tetragonal MgHfNi$_{2}$Bi$_{2}$ in I-42d
functional: PET-OMat-S+D3(BJ) (machine-learned potential)
unit cell volume: 468.5 Å³
number of formula units Z: 4
volume per atom: 19.52 Å³